DFT results

IrCo₃Ni₂ in P3m1, trigonal by PBEsol+DMFT → linear specific heat coefficient γ 84.30 mJ/(mol K²)
La₂RuRh₃Si₄ in P4̄m2, tetragonal by r2SCAN → hull distance 0.0 meV/atom, cohesive energy 6.01 eV per atom, DOS at EF 0.37 per eV per atom, unrenormalized Sommerfeld coefficient γ0 8.7 mJ/(mol K²), density 7.51 g/cc
CaYSc₂S₄ in P2/m, monoclinic by r2SCAN → hull distance 37 meV/atom, cohesive energy 5.47 eV per atom, DOS at EF 0.47 per eV per atom, unrenormalized Sommerfeld coefficient γ0 8.80 mJ/(mol K²), density 3.67 g/cc
alpha-Sr₂VO₄ in I4/mmm, tetragonal, -1% equibiaxial strain in (100) by PBEsol+DMFT → linear specific heat coefficient γ 34.258 mJ/(mol K²)
CaY₂Po₄ in C2/m, monoclinic by r2SCAN+rVV10, harmonic → upper bound over lower bound of the lowest forbidden phonon frequency range (DFT-r2SCAN, 1 if there is none) 1.18, vibrational zero-point energy at the r²SCAN level 18.4 meV/atom, r²SCAN-calculated S_vib at 298 K 329.0 J/(mol K)
Y2HfPt2 in P4/mbm by r2SCAN → hull distance 97 meV/atom, cohesive energy 6.22 eV per atom, DOS at EF 0.80 per eV per atom, unrenormalized Sommerfeld coefficient γ0 9.40 mJ/(mol K²), density 11.03 g/cc, formation enthalpy with spin-orbit coupling -1.018 eV per atom
LaYTe6 in Amm2 by r2SCAN+rVV10 → hull distance 7 meV/atom, cohesive energy 4.11 eV per atom, DOS at EF 0.20 per eV per atom, unrenormalized Sommerfeld coefficient γ0 3.84 mJ/(mol K²), density 6.62 g/cc, formation enthalpy with spin-orbit coupling -1.155 eV per atom
Nb₁₂MoIn₃ in Pmmm, orthorhombic by r2SCAN → hull distance 14 meV/atom, cohesive energy 5.69 eV per atom, DOS at EF 0.97 per eV per atom, unrenormalized Sommerfeld coefficient γ0 36.5 mJ/(mol K²), density 8.77 g/cc
Cu₂Co₈Ni in C2/m, monoclinic by PBEsol+DMFT → linear specific heat coefficient γ 219.1 mJ/(mol K²)
La₂RhPt₃Zn₄ in P4̄m2, tetragonal by r2SCAN → hull distance 20 meV/atom, cohesive energy 4.45 eV per atom, DOS at EF 0.48 per eV per atom, unrenormalized Sommerfeld coefficient γ0 11.4 mJ/(mol K²), density 10.67 g/cc, formation enthalpy with spin-orbit coupling -0.812 eV per atom
MnZn₇ in Fm3̄m, cubic by r2SCAN → hull distance 12 meV/atom, cohesive energy 1.73 eV per atom, DOS at EF 0.28 per eV per atom, unrenormalized Sommerfeld coefficient γ0 5.20 mJ/(mol K²), density 7.64 g/cc
Lu₂RuO₅ in C2/m, monoclinic by PET-OMat, harmonic, on a structure that the potential relaxed and DFT didn't → edge ratio ν_high/ν_low of the lowest-lying vibrational band gap predicted by an ML potential (1 for a gapless spectrum) 1.1, EZP (ML potential) 61.8 meV/atom, vibrational entropy at 298 K by a learned potential 164.0 J/(mol K)